Formula  Method  Remark  Result
InOBr/SnS heterobilayer  r2SCAN+rVV10  -  E_bind 11.9 meV Å⁻²; d_int 3.46 Å; interface dipole 0.0394 eV
GeI2 on PtSe2  r2SCAN+rVV10  -  E_bind 11.98 meV Å⁻²; d_int 3.621 Å; interface dipole -0.11 eV
MoTeS/phosphorene heterobilayer  r2SCAN+rVV10  -  E_bind 19.03 meV Å⁻²; d_int 3.382 Å; interface dipole 0.054 eV
GeBi2Te4/GaS heterobilayer  r2SCAN+rVV10  -  E_bind 13.33 meV Å⁻²; d_int 3.578 Å
Mo0.5W0.5S2/ZrSe2 heterobilayer  r2SCAN+rVV10  -  E_bind 15.60 meV Å⁻²; d_int 3.402 Å; interface dipole -0.035 eV
PtTeSe/WSi2N4 heterobilayer  r2SCAN+rVV10  -  E_bind 17.14 meV Å⁻²; d_int 3.358 Å; interface dipole 0.218 eV
GaSe/HgI2 heterobilayer  r2SCAN+rVV10  -  E_bind 9.31 meV Å⁻²; d_int 3.62 Å; interface dipole -0.0467 eV
CaFI/In2Se3-oct heterobilayer  r2SCAN+rVV10  -  E_bind 10.4 meV Å⁻²
WSeS/ZrSe3 heterobilayer  r2SCAN+rVV10  -  E_bind 16.94 meV Å⁻²; d_int 3.484 Å; interface dipole 0.055 eV
WS2/WSe2 heterobilayer  r2SCAN+rVV10  -  E_bind 17.65 meV Å⁻²; d_int 3.541 Å; interface dipole 0.027 eV
arsenene on WSTe  r2SCAN+rVV10  -  E_bind 14.31 meV Å⁻²; d_int 3.868 Å; interface dipole 0.119 eV
SnO/Mo0.75W0.25Se2 heterobilayer  r2SCAN+rVV10  -  E_bind 13.3 meV Å⁻²; d_int 3.82 Å; interface dipole -0.0925 eV
Mo0.75W0.25S2 on MoTe2  r2SCAN+rVV10  -  E_bind 17.51 meV Å⁻²; d_int 3.644 Å; interface dipole 0.105 eV
MoSSe/PtTeS heterobilayer  r2SCAN+rVV10  -  E_bind 16.8 meV Å⁻²; d_int 3.34 Å
GeH on BiOBr  r2SCAN+rVV10  -  E_bind 7.68 meV Å⁻²; d_int 2.731 Å; interface dipole 0.038 eV
WSeS/Mo0.75W0.25Te2 heterobilayer  r2SCAN+rVV10  -  E_bind 17.47 meV Å⁻²; d_int 3.649 Å; interface dipole 0.089 eV
PbBi2Te4/SnSe2 heterobilayer  r2SCAN+rVV10  -  E_bind 13.4 meV Å⁻²; d_int 3.49 Å; interface dipole -0.124 eV
MoSi2N4 on In2Se3-oct  r2SCAN+rVV10  -  E_bind 16.4 meV Å⁻²; d_int 3.42 Å; interface dipole -0.295 eV
antimonene/BiOBr heterobilayer  r2SCAN+rVV10  unreliable, as it has next to no gap  E_bind 10.68 meV Å⁻²; d_int 3.69 Å; interface dipole 0.029 eV
LaOBr/SnS2 heterobilayer  r2SCAN+rVV10  -  E_bind 10.8 meV Å⁻²; d_int 3.44 Å; interface dipole -0.0453 eV
WTeSe/GeSe heterobilayer  r2SCAN+rVV10  -  E_bind 19.62 meV Å⁻²; d_int 3.35 Å; interface dipole -0.041 eV